Calculated properties

Crystal  Space group  Case  Method  Remark  Result
MgZn3S4  P-43m  point defect V_S  r²SCAN with HSE06 band edges  -  zero-phonon line energy E_ZPL for capture of an electron by the defect with charge +1 1.87 eV; mean energy of the phonons coupled to electron capture by a center of charge +1 17 meV; classical electron capture barrier for charge state +1 0.09 eV
InGaO3  R-3  point defect O_i  r²SCAN with HSE06 band edges  -  zero-phonon line energy E_ZPL for capture of an electron by the defect with charge +1 2.25 eV; relaxation energy for electron capture in charge state +1 1.01 eV; mean energy of the phonons coupled to electron capture by a center of charge +1 71 meV; lower-bound Huang-Rhys factor for capture of an electron by the defect with charge +1 14.1; emission peak energy for radiative electron capture in charge state +1 1.25 eV
tetragonal scheelite BiVO4  -  point defect H_i  r²SCAN with HSE06 band edges  -  ZPL (h⁺ capture at q = 0) 2.43 eV; relaxation energy E_rel (hole capture, initial charge 0) 0.86 eV; mean phonon energy ħω for hole capture at q = 0 76 meV; lower bound on the Huang–Rhys factor S for hole capture in charge state 0 11.3; classical activation energy for non-radiative capture of a hole by the defect with charge 0 0.71 eV; PL peak position for radiative hole capture by the 0 charge state 1.57 eV
SrCa5O6  C2/m  point defect V_O, on the 8j site with fractional coordinates 0.24, 0.33, 0.75  r²SCAN with HSE06 band edges  further charges may be stable  zero-phonon line energy E_ZPL for capture of an electron by the defect with charge +2 2.94 eV; mean energy of the phonons coupled to electron capture by a center of charge +2 51 meV; emission peak energy for radiative electron capture in charge state +2 2.11 eV
CoSbS3  Pnma  point defect V_S, Wyckoff position 4c at (0.28, 0.25, 0.21)  r²SCAN with HSE06 band edges  further charges may be stable  ZPL (h⁺ capture at q = -1) 0.78 eV; relaxation energy E_rel (hole capture, initial charge -1) 0.16 eV; mean phonon energy ħω for hole capture at q = -1 29 meV; lower bound on the Huang–Rhys factor S for hole capture in charge state -1 5.5; classical activation energy for non-radiative capture of a hole by the defect with charge -1 0.62 eV; PL peak position for radiative hole capture by the -1 charge state 0.63 eV
SrBiO2Br  Cmcm  Tm on Bi's site  r²SCAN with HSE06 band edges  -  zero-phonon line energy E_ZPL for capture of an electron by the defect with charge +1 3.78 eV; relaxation energy for electron capture in charge state +1 1.51 eV; mean energy of the phonons coupled to electron capture by a center of charge +1 46 meV; lower-bound Huang-Rhys factor for capture of an electron by the defect with charge +1 32.7; classical electron capture barrier for charge state +1 0.85 eV; emission peak energy for radiative electron capture in charge state +1 2.27 eV
Mg2CdZnS4  I-42m  point defect V_S  r²SCAN with HSE06 band edges  -  zero-phonon line energy E_ZPL for capture of an electron by the defect with charge +1 1.87 eV; relaxation energy for electron capture in charge state +1 1.03 eV; mean energy of the phonons coupled to electron capture by a center of charge +1 19 meV; lower-bound Huang-Rhys factor for capture of an electron by the defect with charge +1 53.2; classical electron capture barrier for charge state +1 0.17 eV; emission peak energy for radiative electron capture in charge state +1 0.84 eV
β-Ge3N4  P6_3/m  point defect Si_N, 6h position, fractional coordinates 0.33, 0.3, 0.25  r²SCAN with HSE06 band edges  -  ZPL (h⁺ capture at q = -1) 3.23 eV; relaxation energy E_rel (hole capture, initial charge -1) 0.73 eV; mean phonon energy ħω for hole capture at q = -1 58 meV; lower bound on the Huang–Rhys factor S for hole capture in charge state -1 12.4; classical activation energy for non-radiative capture of a hole by the defect with charge -1 2.17 eV; PL peak position for radiative hole capture by the -1 charge state 2.51 eV